Compound; Space group; Case; Functional; Result
rubidium lithium mercury telluride (RbLiHgTe); F-43m, #216; -; DFT-HSE06; "density ρ 5.343 g/cc; mean nearest-neighbor separation 3.489 angstrom; unit cell dimension a 8.056 angstrom; average nearest-neighbor distance at the 8-coordinate Li site 3.489 angstrom"
LiSr2AtO6; C2/m; -; DFT-r2SCAN; "d_NN(At–O) 1.98 angstrom; d_NN(Li–O) 2.13 angstrom; d_NN(Sr–O) 2.53 angstrom"
intermetallic Mg₃Pd₄Al₂; P-3m1, #164; (10-11) facet, 10.3 Å slab; DFT-HSE06; electron work function 3.9 eV
aluminum tungsten oxide (AlWO₄); Cmmm, #65; -; r²SCAN+U; "Δa/a_0 in percent at a ΔV/V_0 of 1% 0.29; relative change in lattice constant b (%) for a volume expansion of 1% 0.29; Δc/c_0 in percent at a ΔV/V_0 of 1% 0.42"
VNiGe; P21/m; -; DFT-r2SCAN; "electron occupation of the 4p subshell per germanium atom 3.3; mean energy of the filled germanium 4p states measured from the Fermi level -4.01 eV"
lithium lanthanum plutonium selenide (Li₃La₂PuSe₆); C2/m, #12; -; r²SCAN+rVV10; "formation energy relative to the convex hull 33 meV per atom; atomization energy per atom 4.65 eV/atom; density ρ 5.61 g/cc; ΔH_f (incl. SOC) -1.877 eV/atom"
antiperovskite Sr₃SnO; Pm-3m, #221; ε_[001] = +0.8%, uniaxial; DFT-HSE06; mean atomic volume 27 Å3/atom
Fe₃F₈·2H₂O; P-1, #2; -; r²SCAN+U; bulk modulus B_0 49 GPa
intermetallic Ca₆Cu₂Al; Immm, #71; -; DFT-r2SCAN; "hyperbolic spectral bandwidth Δ(ħω) 0.00 eV; interband ε_2 averaged over 800–2500 nm 38"
intermetallic Au₂CuAl; P4/mmm, #123; -; DFT-r2SCAN; "mean Bader basin volume V_Bader of Au 21.4 Å3; mean Bader basin volume V_Bader of Cu 11.2 Å3; mean Bader basin volume V_Bader of Al 6.8 Å3"
WTaGeSi₃; Cm, #8; -; PET-OMAD-S (machine-learned potential); lowest zone-centre optic mode frequency (negative when imaginary) 137.4 cm^-1
hafnium aluminum boride (Hf₃Al₂B₄); R32, #155; ε_[1-100] = -1.6%, uniaxial; DFT-PBEsol; lowest zone-centre optic mode frequency (negative when imaginary) 114.9 cm^-1